{"compound": "KAlBr₆", "space_group": "No. 1", "method": "r2SCAN+rVV10", "occupation n_3p per K atom": 6.0, "normalized first moment of the occupied K 3p projected density of states about the VBM [eV]": -12.10, "occupation n_3p per Al atom": 1.6, "occupation n_4p per Br atom": 5.3, "normalized first moment of the occupied Br 4p projected density of states about the VBM [eV]": -1.52}
{"compound": "Ni7SbAs2", "space_group": "I4/mmm", "method": "r2SCAN meta-GGA", "occupation n_3d per Ni atom": 8.9, "mean energy of the filled nickel 3d states measured from the Fermi level [eV]": -2.09, "occupation n_5s per Sb atom": 1.6, "mean energy of the filled antimony 5s states measured from the Fermi level [eV]": -11.17, "occupation n_5p per Sb atom": 3.7, "mean energy of the filled antimony 5p states measured from the Fermi level [eV]": -5.28}
{"compound": "Y₂Pt₄AuGe₃", "space_group": "No. 115", "method": "r2SCAN meta-GGA", "occupation n_4d per Y atom": 2.0, "mean energy of the filled yttrium 4d states measured from the Fermi level [eV]": -3.09, "occupation n_5d per Pt atom": 9.0, "mean energy of the filled platinum 5d states measured from the Fermi level [eV]": -4.04, "occupation n_5d per Au atom": 9.6, "mean energy of the filled gold 5d states measured from the Fermi level [eV]": -4.79}
{"compound": "Cs2CeAc2S6", "space_group": "C2/m", "method": "r2SCAN+rVV10", "occupation n_5p per Cs atom": 6.0, "normalized first moment of the occupied Cs 5p projected density of states about the VBM [eV]": -7.44, "occupation n_5d per Ce atom": 2.1, "occupation n_4f per Ce atom": 1.0, "normalized first moment of the occupied Ce 4f projected density of states about the VBM [eV]": -0.43, "occupation n_6d per Ac atom": 1.7}
{"compound": "V₂CSe₂", "space_group": "No. 166", "method": "r2SCAN+rVV10", "occupation n_3d per V atom": 3.8, "mean energy of the filled vanadium 3d states measured from the Fermi level [eV]": -2.95, "occupation n_2p per C atom": 3.4, "mean energy of the filled carbon 2p states measured from the Fermi level [eV]": -4.38, "occupation n_4p per Se atom": 4.3, "mean energy of the filled selenium 4p states measured from the Fermi level [eV]": -3.49}
{"compound": "PdV2S5", "space_group": "C2/m", "method": "r2SCAN meta-GGA", "occupation n_4d per Pd atom": 8.9, "mean energy of the filled palladium 4d states measured from the Fermi level [eV]": -3.16, "occupation n_3d per V atom": 3.8, "mean energy of the filled vanadium 3d states measured from the Fermi level [eV]": -2.66, "occupation n_3p per S atom": 4.4, "mean energy of the filled sulfur 3p states measured from the Fermi level [eV]": -3.59}
{"compound": "C₁₂H₁₅ClO₃", "space_group": "No. 2", "method": "r2SCAN+rVV10", "occupation n_3p per Cl atom": 5.2, "normalized first moment of the occupied Cl 3p projected density of states about the VBM [eV]": -2.27}
{"compound": "La₂Pd₃ZnAl₄", "space_group": "No. 115", "method": "r2SCAN meta-GGA", "occupation n_5d per La atom": 2.2, "mean energy of the filled lanthanum 5d states measured from the Fermi level [eV]": -2.16, "occupation n_4f per La atom": 0.1, "mean energy of the filled lanthanum 4f states measured from the Fermi level [eV]": -1.68, "occupation n_4d per Pd atom": 9.3, "mean energy of the filled palladium 4d states measured from the Fermi level [eV]": -3.57}